First-principles data

With r2SCAN+rVV10, we obtain for In₃Sc₅Mg₄S₁₆(1 1 0) (P1, #1) a surface energy of 0.72 J/m2.
With DFT (r2SCAN), we obtain for Ag5MgSbO6 (P-31c) a field gradient Vzz (Mg) of 0.65 ×10²¹ V/m², a field gradient's asymmetry (Mg) of 0.00, a quadrupole coupling size (Mg) of 3.13 MHz, a highest NQR line (Mg) of 0.939 MHz, a field gradient Vzz (Sb) of 0.45 ×10²¹ V/m² and a field gradient's asymmetry (Sb) of 0.00.
Calculations on Pa2PI2 (P-3m1) with r2SCAN+rVV10 yield a reflectance (450 nm) of 31 %, a reflectance (550 nm) of 23 %, a reflectance (633 nm) of 28 % and a reflectance (650 nm) of 28 %.
Calculations on NpTl₂GeS₄ (P2/m, #10) with r2SCAN+rVV10 yield a sizes of spin moments (with spin-orbit coupling, Np) of 2.79 μB.
With DFT (r2SCAN), we obtain for SnNi₅ (Cmmm, #65) ((001) in-plane biaxial strain of +2%) a volume of 12.0 Å³/atom.
With DFT (r2SCAN), we obtain for ZnRu₂Nb (P4/mmm, #123) an interband ε2 (0.5 eV) of 41, an interband ε2 (0.75 eV) of 38, an interband ε2 (1 eV) of 22, an interband ε2 (1.25 eV) of 14, an interband ε2 (1.5 eV) of 13 and an interband ε2 (2 eV) of 29.
Calculations on Mg6Ga5 (C2/m) with DFT (r2SCAN) yield an electrons per atom (filled shells, Ga 4s) of 1.4, a band centre from the Fermi level (filled shells, Ga 4s) of -5.96 eV, an electrons per atom (filled shells, Ga 4p) of 2.8 and a band centre from the Fermi level (filled shells, Ga 4p) of -3.06 eV.
With PBEsol+D3(BJ), we obtain for ZnPbMgSe₃ (P3m1, #156) a volume of 27.1 Å³/atom.
Calculations on IrNiTaMg (F4̄3m, #216) with DFT (r2SCAN) yield a shear modulus of 81.4 GPa, a Young's modulus of 215 GPa, a Poisson ratio of 0.32, a density of 12.8 g/cm³, a hydrostatic bulk modulus of 200 GPa and a universal anisotropy index of 1.4.
Calculations on holes in the valence band of hexagonal HgO with PBEsol on HSE06 bands + spin-orbit coupling yield a drift mobility at 300 K (a) of 6.5 cm²/(V s) and a drift mobility at 300 K (c) of 9.0 cm²/(V s).
With DFT (r2SCAN), we obtain for TiCu₁₃Sb₃S₁₆ (P4̄3n, #218) a field gradient Vzz (Ti) of 0.00 ×10²¹ V/m², a field gradient Vzz (Sb) of 0.019 ×10²¹ V/m², a field gradient's asymmetry (Sb) of 0.00, a quadrupole coupling size (Sb) of 0.248 MHz and a highest NQR line (Sb) of 0.074 MHz.
Calculations on Ga₄Zn₂Sr₃ (C2/m, #12) with DFT (r2SCAN) yield an elastic constant (C44) of 33.5 GPa, an elastic constant (C55) of 16.2 GPa, an elastic constant (C66) of 32.6 GPa, an elastic constant (C15) of -17.1 GPa, an elastic constant (C25) of 8.8 GPa and an elastic constant (C35) of -10.6 GPa.
With r2SCAN+rVV10, we obtain for In₅Rh₂(3 1 1̄) (C2/m, #12) a work function of 4.30 eV.
With hybrid DFT (HSE06), we obtain for Cd₅SSeTe₃ (R3m, #160) (+0.8% [0001] uniaxial strain) a lowest optical phonon at the zone centre (negative if imaginary) of 22.69 cm⁻¹.
Calculations on AlRhSr₂ (R3m, #160) with DFT (PBEsol) yield a bulk modulus of 27 GPa.
Calculations on HfZrSi2As2 (P4mm) with SevenNet-l3i5 (machine-learned potential) yield a bulk modulus of 127 GPa.
With DFT (r2SCAN), we obtain for MnMgB₁₄ (Imma, #74) an energy above hull of 32 meV/atom, a cohesive energy of 5.85 eV/atom and a density of 3.06 g/cm³.
Calculations on CH4CsN3 (Pnma) with r2SCAN+rVV10 yield a shear modulus of 12.1 GPa, a Young's modulus of 31.7 GPa, a Poisson ratio of 0.31, a density of 3.24 g/cm³, a hydrostatic bulk modulus of 28.2 GPa and a universal anisotropy index of 0.87.
Calculations on RbBa4P3O (I4/mcm) with r2SCAN+rVV10 yield a field gradient Vzz (Rb) of 5.37 ×10²¹ V/m², a field gradient's asymmetry (Rb) of 0.00, a quadrupole coupling size (Rb) of 17.3 MHz, a highest NQR line (Rb) of 8.67 MHz, a field gradient Vzz (Ba) of -6.82 ×10²¹ V/m² and a field gradient's asymmetry (Ba) of 0.98.
With HSE06 + spin-orbit coupling, we obtain for the AlₓGa₁₋ₓAs (x = 0.75)–InₓGa₁₋ₓAs (x = 0.1875) heterointerface grown on GaAs(001) an electron barrier from the first layer into the second of -0.419 eV, a hole barrier from the first layer into the second of -0.507 eV, a calculated first layer's gap of 1.96 eV and a calculated second layer's gap of 1.03 eV.
Calculations on Mo₂VO₆ (P4₂/mnm, #136) (gap: HSE06, wavelength: 193, period: 100, width: 30, height: 250) with Meep, on r2SCAN+U (remark: a lower bound) yield a wire-grid extinction ratio at 193 nm of 60.9 dB.
With r2SCAN+rVV10, we obtain for BiYS₃ (P2₁/m, #11) (at T = 300 K) a frequency below which heat is carried (50%) of 34 cm-1 and a frequency below which heat is carried (90%) of 96 cm-1.
With hybrid DFT (HSE06), we obtain for Mn₃HgCl₈ (R3̄m, #166) a calculated least direct gap of 3.26 eV and a calculated band gap with spin-orbit coupling of 3.25 eV.
With DFT (r2SCAN), we obtain for Ti2Co3Si (P63/mmc) a permittivity at 633 nm (ε1) of 3.4 and a permittivity at 633 nm (ε2) of 24.